DFT results

crystal  symmetry  system  functional  total magnetization of the cell [μ_B]  largest on-site spin moment [μ_B]
Ba3InS4Cl  I4/mcm  neutral lithium interstitial, 36-atom cell  r²SCAN  1  0.154